First-principles data

We ran DFT (r2SCAN) on In5NP2As2 (R3m) and found that its V/N is 24.7 Å3/atom.
When perovskite Ti3AlC is calculated with hybrid DFT (HSE06), the V/N is 14.3 Å3/atom.